Simulation summary

Q: What does HSE06 hybrid DFT give for C8H4MnO4 in P2/c?
A: The calculated electronic band gap of a single layer is 3.46 eV.